First-principles data

With r2SCAN+U, we obtain for MgNiO2 (magnesium nickel oxide) (P42/mmc) a Λ50 (r2SCAN+U phonon BTE, 300 K) of 384.0 nm and a 4-phonon to total scattering rate ratio τ_4ph⁻¹/τ_tot⁻¹ for heat-carrying modes (phonon BTE, r2SCAN+U, 300 K) of 4.3 %.
With r2SCAN+U, we obtain for MgMo2O4 (magnesium molybdenum oxide) (Fd-3m) a Λ50 (r2SCAN+U phonon BTE, 300 K) of 166.7 nm, a 4-phonon to total scattering rate ratio τ_4ph⁻¹/τ_tot⁻¹ for heat-carrying modes (phonon BTE, r2SCAN+U, 300 K) of 19.5 % and an enhancement of lattice thermal conductivity by isotopic purification at room temperature (r2SCAN+U) of 8.2 %.
With r2SCAN+U, we obtain for MgNi2F6 (magnesium nickel fluoride) (P-31m) a Λ50 (r2SCAN+U phonon BTE, 300 K) of 23.0 nm and a 4-phonon to total scattering rate ratio τ_4ph⁻¹/τ_tot⁻¹ for heat-carrying modes (phonon BTE, r2SCAN+U, 300 K) of 6.0 %.
Calculations on popovite (Cu5O2(AsO4)2) with r2SCAN+U yield a Λ50 (r2SCAN+U phonon BTE, 300 K) of 23.5 nm, a 4-phonon to total scattering rate ratio τ_4ph⁻¹/τ_tot⁻¹ for heat-carrying modes (phonon BTE, r2SCAN+U, 300 K) of 23.0 % and an enhancement of lattice thermal conductivity by isotopic purification at room temperature (r2SCAN+U) of 0.22 %.